compound	symmetry	system	functional	δIS (Ir, rel. to Ir metal) [mm/s]
Ir1 K1 O8 V2	C2/m	193Ir Mössbauer resonance	r2SCAN	0.04